Formula; Functional; Remark; Inverse interface capacitance (electronic response only) [m²/F]; Added EOT (electronic response only) [Å]
Fm3̄m Ir(100) covered by P4/nmm LaOBr(001); r2SCAN+rVV10; "an idealized interface; this method failed its lab check"; -1.7; -0.6
Fm-3m ZrO2(110), distorted by relaxation, on Pm-3m FeCo(110); r2SCAN+rVV10; "an idealized interface; this method failed its lab check"; -0.6; -0.2
P4₂/mnm MoO₂(100) covered by Fm3̄m ZrO₂(110) (distorted by relaxation); r2SCAN+rVV10; "an idealized interface; this method failed its lab check"; 3.6; 1.2
Fm3̄m Al(100) covered by I4̄2d SiO₂(100); r2SCAN+rVV10; "an idealized interface; this method failed its lab check"; -1.3; -0.5